Simulation summary

compound, space group, case, functional, remark, result
IrGd6I10, "P-1, #2", -, r2SCAN+rVV10, -, Gd spin moment magnitude (with SOC) 7.03 μ_B
SrVP, P4/nmm, -, r2SCAN+rVV10, -, plasma energy 1.54 eV; root-mean-square Fermi velocity 3.53 ×10⁵ m/s; ρλ 77.3 ×10⁻¹⁶ Ω m²; lowest plasma frequency ω_p 0.85 eV; maximum Drude plasma frequency 1.79 eV; ρλ along the most favorable axis 58.7 ×10⁻¹⁶ Ω m²
"tetragonal Ag2BaGeS4(001)/cubic BeTe(110) heterointerface, fit 3", -, -, r2SCAN+rVV10 with HSE06 band edges, -, valence band lineup (Ag2BaGeS4 measured from BeTe) -0.192 eV; conduction band lineup (Ag2BaGeS4 measured from BeTe) -0.950 eV
Li2TeO4, P4122, -, r2SCAN shifted to the HSE06 gap, -, ordinary refractive index at 589 nm 1.82; RI at 589 nm (along c) 1.81
Ni3CoY2Ge4, "P-4m2, #115", -, DFT-r2SCAN, -, modulus of elasticity in shear 62.9 GPa; E 163 GPa; Poisson coefficient 0.29; mass per unit volume 7.41 g/cm^3; B 130 GPa; universal anisotropy index (5G_V/G_R + K_V/K_R − 6) 0.29
TiSi, Cmmm, +1% uniaxial strain along [001], MACE-MPA-0 (machine-learned potential), without LO-TO splitting, highest Γ-point phonon frequency 367 cm-1
Ba2Ge, "Pnma, #62", -, DFT-r2SCAN, -, E_hull 0.0 meV atom⁻¹; cohesive energy 3.29 eV atom⁻¹; mass per unit volume 4.92 g/cm^3
β-Ga2O3, "C2/m, #12", "chromium on the gallium site, site 4i at 0.34 0 0.19, in the growth that favours it most", r2SCAN with HSE06 band edges, -, defect formation energy at the valence band maximum (q = +3) -2.17 eV; defect formation energy at the valence band maximum (q = +2) -2.29 eV; defect formation energy at the valence band maximum (q = +1) -1.70 eV; defect formation energy at the valence band maximum (q = 0) -0.03 eV
SnCl2·2H2O, "P2_1/c, #14", -, r2SCAN+rVV10, -, Sn 5s PDOS per atom integrated over occupied states 1.9; barycentre of the filled part of the Sn 5s band referenced to the valence band edge E_v -3.85 eV; Sn 5p PDOS per atom integrated over occupied states 1.1; barycentre of the filled part of the Sn 5p band referenced to the valence band edge E_v -2.45 eV; O 2p PDOS per atom integrated over occupied states 5.0; barycentre of the filled part of the O 2p band referenced to the valence band edge E_v -5.05 eV
AlCr5, "Cmmm, #65", -, DFT-r2SCAN, -, Fermi-level density of states 0.015 per eV per atom
ZnNaPO4, "P2_1/c, #14", aluminum on the zinc site, DFT-HSE06, further charges may be stable, (+/-) CTL above the VBM 5.58 eV; (+/-) CTL below the CBM 0.29 eV
GaRhSr, "P4/nmm, #129", -, DFT-r2SCAN, -, nearest-neighbour bond length d(Rh–Ga) 2.51 Å; nearest-neighbour bond length d(Sr–Rh) 3.16 Å
InCaBaN, "Cmcm, #63", -, r2SCAN+rVV10, -, theoretical energy gap 0.00 eV
Pd2RhNb, "I4/mmm, #139", -, DFT-r2SCAN, -, reflectance (λ = 450 nm) 65 %; reflectance (λ = 550 nm) 62 %; reflectance (λ = 633 nm) 62 %; reflectance (λ = 650 nm) 61 %
WMnO3, "R-3, #148", -, r2SCAN+U, -, V_zz at the O nucleus -3.73 ×10²¹ V/m²; O-site field-gradient asymmetry parameter 0.13; O quadrupolar coupling magnitude 2.31 MHz; frequency of the uppermost O NQR line 0.691 MHz
RbBiSe2O8, "P-3, #147", -, DFT-r2SCAN, -, compression modulus 16 GPa